Calculated properties

| Crystal | Space group | Theory | Remark | Result |
|---|---|---|---|---|
| Chevrel-phase Mo6PuSe8 | R-3 | r²SCAN | - | E_hull 0.0 meV atom⁻¹; E_coh per atom 4.64 eV/atom; DOS at EF 0.49 per eV per atom; bare Sommerfeld coefficient 17.4 mJ/(mol K²); theoretical density 7.71 g/cm^3; spin-orbit-corrected formation energy per atom -0.814 eV/atom |
| Zn2Pt2MgLa | P-3m1 | r²SCAN | - | E_hull 0.0 meV atom⁻¹; E_coh per atom 4.19 eV/atom; DOS at EF 0.30 per eV per atom; bare Sommerfeld coefficient 4.26 mJ/(mol K²); theoretical density 9.84 g/cm^3; spin-orbit-corrected formation energy per atom -0.839 eV/atom |
| SiAlCaOxNy glass (Si:Al:Ca = 44:33:23, O:N = 50:50) | - | r2SCAN+rVV10 | a learned potential made the glass | phonon contribution to the entropy at 300 K 1.66 k_B per atom; zero-point vibrational energy (ZPVE) 93.8 meV atom⁻¹ |
| VLi6Cl8 Suzuki phase | - | r2SCAN+U | - | S_vib at 50 K 30 J/(mol K); S_vib at 100 K 126 J/(mol K); S_vib at 200 K 312 J/(mol K); S_vib at 298 K 444 J/(mol K); S_vib at 600 K 694 J/(mol K); S_vib at 1000 K 884 J/(mol K) |
| SnNi2La | R-3m | PBEsol+DMFT | - | linear specific heat coefficient γ 10.960 mJ/(mol K²) |
| Y3PtAu2In3 | P-62m | r²SCAN | - | E_hull 0.0 meV atom⁻¹; E_coh per atom 4.53 eV/atom; DOS at EF 0.42 per eV per atom; bare Sommerfeld coefficient 8.91 mJ/(mol K²); theoretical density 9.88 g/cm^3; spin-orbit-corrected formation energy per atom -0.979 eV/atom |
| HfAlOxNy glass (Hf:Al = 60:40, O:N = 50:50) | - | r2SCAN+rVV10 | a learned potential made the glass | phonon contribution to the entropy at 300 K 2.15 k_B per atom; zero-point vibrational energy (ZPVE) 76.7 meV atom⁻¹ |
| CoIr4Ga5 | P4/mmm | r²SCAN | - | E_hull 32 meV atom⁻¹; E_coh per atom 5.14 eV/atom; DOS at EF 0.19 per eV per atom; bare Sommerfeld coefficient 4.5 mJ/(mol K²); theoretical density 14.52 g/cm^3; spin-orbit-corrected formation energy per atom -0.374 eV/atom |